Simulation summary

## ZnF2(110) covered by Au(001)
r2SCAN+rVV10 results
remark: this method failed a lab check: a work of adhesion's change between two substrates
work of separation: 0.550 J/m²
work of adhesion (at most twice the metal's surface energy): 0.553 J/m²
contact angle: 127 degrees

## Pnma IrSi(010) on P63/m Ba4Ta2O9(0001)
r2SCAN+rVV10 results
remark: this method failed a lab check: work of separation
work of separation: 0.318 J/m²